Calculated properties

hexagonal diamond silicon (P6_3/mmc, #194) was studied in DFT (LDA), where its unit cell volume (4 atoms) equals 78.92 Å³.
TaTiC2 (P4/mmm, #123) was studied in PET-OMAD-S (machine-learned potential), where its volume of the unit cell (4 atoms) equals 41.75 Å³.
HfRu2Cu (P4/mmm) was studied in DFT (LDA), where its unit cell volume (Z = 1) equals 55.96 Å³ and its volume per atom equals 13.99 Å³.
HfTiInAl (I4/mmm, #139) was studied in DFT (r2SCAN), where its unit cell volume equals 299.8 Å³ and its number of atoms in the cell equals 16.
SiSSe (C2/m, #12) was studied in HSE06+D3, where its volume of the unit cell (12 atoms) equals 339.1 Å³.
Within DFT (r2SCAN), BaRhIrSn2 (I-4m2, #119) is found to have a unit cell volume (Z = 2) of 241.8 Å³.
Pt5Ag (Cmmm, #65) was studied in SevenNet-l3i5 (machine-learned potential), where its volume of the unit cell equals 192.2 Å³, its number of formula units Z equals 2 and its volume per atom equals 16.02 Å³.
Ca2PbCoCl8 (P2/m, #10) was studied in r2SCAN+U+rVV10, where its cell volume equals 315.6 Å³ and its number of formula units Z equals 1.
Mn3Ni12Sn (P4/mmm, #123) was studied in DFT (r2SCAN), where its unit cell volume (Z = 1) equals 184.8 Å³.
wurtzite magnesium sulfide (P6_3mc, #186) was studied in PET-OMAD-S (machine-learned potential), where its cell volume V equals 90.14 Å³ and its number of atoms in the cell equals 4.
Within rev-vdW-DF2, BaLa2Pt3Sn3 (R32, #155) is found to have a volume of the unit cell (hexagonal axes, Z = 3) of 698.9 Å³.
Within DFT (r2SCAN), Hf3Ni4 (R-3, #148) is found to have a unit cell volume (hexagonal axes) of 628.0 Å³ and a number of atoms in the cell of 42.
CeCu2Sn2 (I4/mmm, #139) was studied in DFT (PBEsol), where its volume of the unit cell (10 atoms) equals 204.8 Å³.
Within DFT (LDA), SnGe4C (P3m1, #156) is found to have a cell volume V of 124.0 Å³ and a number of atoms in the cell of 6.
Within PET-OMat-S (machine-learned potential), VGeO4 (Cmmm, #65) is found to have a unit cell volume of 120.5 Å³, a number of atoms in the cell of 12 and a volume per atom of 10.04 Å³.
Ag4Al7 (Cm, #8) was studied in DFT (r2SCAN), where its unit-cell volume equals 362.1 Å³ and its number of atoms in the cell equals 22.